First-principles data

At the learned potential, on a structure that it relaxed and DFT didn't level, the (0001) surface of Ni3GaTe2 in P63/mmc shows a COOH adsorption energy E_ads by machine-learned force field (MLFF-optimised geometry, not re-optimised with DFT) of -0.32 eV, a HCOO adsorption energy E_ads by machine-learned force field (MLFF-optimised geometry, not re-optimised with DFT) of -0.98 eV and a ΔE_ads(COOH) − ΔE_ads(HCOO) predicted by a machine-learning force field (MLFF) on a structure relaxed by the MLFF rather than DFT of 0.66 eV. At the r2SCAN level, Zn4MnSe4S in Imm2, orthorhombic shows a 3d orbital population per Zn atom (occupied states) of 10, a mean energy of the filled zinc 3d states measured from the valence band edge of -6.43 eV, a 3d orbital population per Mn atom (occupied states) of 5.3, a mean energy of the filled manganese 3d states measured from the valence band edge of -2.49 eV, a 4p orbital population per Se atom (occupied states) of 5.2 and a mean energy of the filled selenium 4p states measured from the valence band edge of -2.49 eV. According to r2SCAN, Zr2Pd2GaBi in I-42d, tetragonal has an average second-order on-site IFC of Zr atoms of 158 N/m, an average second-order on-site IFC of Pd atoms of 149 N/m, an average second-order on-site IFC of Ga atoms of 99 N/m and an average second-order on-site IFC of Bi atoms of 161 N/m. According to r2SCAN, Ca2AuGa2 in C2/m, monoclinic has a N(E_F) with SOC of 0.57 per eV per atom. According to r2SCAN+rVV10 with HSE06 band edges, Fm-3m MgO(100) on Fm-3m PbF2(111) has a ΔE_v (MgO relative to PbF2) of 1.19 eV and a ΔE_c (MgO relative to PbF2) of 2.46 eV. According to r2SCAN, Ni as an interstitial at the interface of SiO2 on Si(001), abrupt model (1.69×10¹⁴ per cm²) (remark: energies inside the oxide are probably several eV too high; an idealized interface; this method failed its lab check) has a relative energy of an interstitial in bulk silicon (main interface site as zero) of 0.08 eV, an interfacial interstitial energy relative to the main interface site of 0.00 eV, a ΔE (substituting for O in bulk SiO2, relative to the main interface site) of 1.82 eV and an interstitial energy in the SiO2 interior with respect to the main interface site of 3.07 eV. According to r2SCAN, BaZn3O4 in P3121, trigonal has a formation energy from the elements of -1.91 eV atom⁻¹. At the r2SCAN level, Ag3Au4Ga2 in C2/m shows a 4p orbital population per Ga atom (occupied states) of 2.5 and a barycentre of the filled part of the Ga 4p band referenced to the Fermi energy of -3.92 eV. At the r2SCAN level, Na2LiCdCl5 in Cmc21, orthorhombic shows a Li–Cl nearest-neighbor distance of 2.31 Å, a Cd–Cl nearest-neighbor distance of 2.57 Å and a Na–Cl nearest-neighbor distance of 2.81 Å. According to LDA, BaAlAu2Ga in I-4m2, tetragonal (same cell size and shape as BaMgAu2Ga) has a mean density of states in a window of roughly ±0.2 eV centred on E_F of 0.594 states/eV per atom. At the HSE06 with r2SCAN's spin-orbit shift level, a vertical SnS2/phosphorene heterostructure of monolayers (remark: unreliable, as it has next to no gap) shows a calculated E_g(phosphorene) of 1.55 eV and a calculated E_g(SnS2) of 2.46 eV. According to r2SCAN+rVV10, CaLa4Te5 in I4/mmm, tetragonal has a Ca–Te nearest-neighbor distance of 3.14 Å and a La–Te nearest-neighbor distance of 3.22 Å. According to r2SCAN+rVV10, C5H10N2O in Cc has a formation energy from the elements of -0.29 eV atom⁻¹. According to r2SCAN with spin–orbit coupling, n-type conduction in Ag3AsS3 (silver thioarsenite) in R3c, rhombohedral has a thermoelectric power (TEP) at 600 K with doping of 1e+18 per cubic centimetre of -642 μV/K, a thermoelectric power (TEP) at 600 K with doping of 1e+19 per cubic centimetre of -444 μV/K, a thermoelectric power (TEP) at 600 K with doping of 1e+20 per cubic centimetre of -255 μV/K and a thermoelectric power (TEP) at 600 K with doping of 1e+21 per cubic centimetre of -95 μV/K. According to B1WC, a neutral vacant zirconium site in CsCuZrSe3 in Cmcm, orthorhombic (simulation box of 36 atoms) has a calculated largest energy gap near the Fermi level of 0.656 eV and a maximum local spin moment of 0.000 Bohr magnetons. At the HSE06 level, Nb2VMn3 in P63/mmc, hexagonal (ferromagnetic alignment) shows a mean density of states in a window of roughly ±0.4 eV centred on E_F of 0.620 states/eV per atom and a DOS spin polarization near E_F of 24.71 %. According to r2SCAN+U, Cs3Fe2F9 in P63/mmc, hexagonal has a largest magnetic moment from the spin density integrated over an atomic sphere of 3.99 Bohr magnetons and an energy of the lowest competing magnetic order relative to the lowest altermagnetic order of -2.7 meV per magnetic atom. At the PBEsol level, Li substituting for Ag (site 1 of 2) in Ag4Al5 in P-1 (1 in 16) shows a mean density of states in a window of roughly ±0.4 eV centred on E_F of 0.328 states/eV per atom. At the r2SCAN level, Fe2Rh5Ir5 in P-1 shows a density of states at the Fermi energy of 0.95 per eV per atom. According to r2SCAN, K2SnO3 (potassium stannate) in Pnma, orthorhombic has a phonon cutoff frequency of 713 cm⁻¹, a highest zone-centre LO frequency of 713 cm⁻¹, a phonon band center of 266 cm⁻¹, a Debye characteristic temperature from the first moment of the phonon spectrum of 511 K, a width of the largest phonon bandgap of 63 cm⁻¹ and a zero-point energy (ZPE) of 49.5 meV atom⁻¹. According to r2SCAN+rVV10, ordered Zr0.25Ti0.75S2 in R-3m, rhombohedral (under 6 GPa pressure) has a volume of 18.6 A^3/atom. According to r2SCAN+rVV10, Sc3CI5 in P-1, triclinic has a formation energy from the elements of -1.31 eV atom⁻¹. At the BLYP level, SnGe3SSe3 in I4mm, tetragonal shows a volume of 26.8 A^3/atom. At the derived from DFT (r2SCAN) level, AgCdInSe3 in Cm, monoclinic shows a band gap of the r2SCAN starting point for G0W0 of 0.22 eV. According to r2SCAN, Ca2Pd3PtSi4 in P-4m2, tetragonal has an ε_2^inter(0.5 eV) of 55, an ε_2^inter(0.75 eV) of 59, an ε_2^inter(1 eV) of 39, an ε_2^inter(1.25 eV) of 26, an ε_2^inter(1.5 eV) of 18 and an ε_2^inter(2 eV) of 11. At the HSE06 level, N on O's site in amorphous Al2SiO5 (remark: this method missed its lab check; a learned potential made the glass; HSE06 spreads holes too much in silica) shows a standard deviation of the vertical 0 → -1 trap level above the valence band edge, taken over sites of 0.45 eV and a standard deviation of the vertical -1 → 0 trap level above the valence band edge, taken over sites of 0.31 eV. At the HSE06 level, MnSO4·5H2O in P-1 shows a magnitude of the largest Mn magnetic moment within atomic spheres of 4.28 Bohr magnetons. At the r2SCAN with HSE06 band edges level, H on Ge's site in zinc-blende GeSi in F-43m (in the growth that favours it most) shows a formation energy (charge 0, Fermi level at VBM) of 3.81 eV, a formation energy (charge -1, Fermi level at VBM) of 4.34 eV, a formation energy (charge -2, Fermi level at VBM) of 5.54 eV and a formation energy (charge -3, Fermi level at VBM) of 6.46 eV. At the r2SCAN with HSE06 band edges level, V on Nb's site in monoclinic AlNbO4 in C2/m shows a zero-phonon line for hole capture in charge state -1 of 3.59 eV, a reorganisation energy λ for hole capture by a centre of charge -1 of 0.94 eV, an avg. phonon energy (h⁺ capture at q = -1) of 84 meV, a lower-bound Huang-Rhys factor for capture of a hole by the defect with charge -1 of 11.1 and an emission peak energy for radiative hole capture in charge state -1 of 2.65 eV. According to r2SCAN and r2SCAN+rVV10, β-hafnium nitride iodide has a wavenumber of the highest-lying longitudinal polar phonon of 664 cm⁻¹. At the r2SCAN level, Ag2VO2(PO4) (silver vanadium phosphorus oxide) in C2/m, monoclinic (remark: has imaginary modes) shows a most negative phonon frequency of -10 cm⁻¹, a phonon cutoff frequency of 1087 cm⁻¹ and a highest zone-centre LO frequency of 1080 cm⁻¹. At the r2SCAN level, BaGeV2O8 in P-3, trigonal (remark: without LO-TO splitting) shows an ω_max(Γ) of 970 cm⁻¹.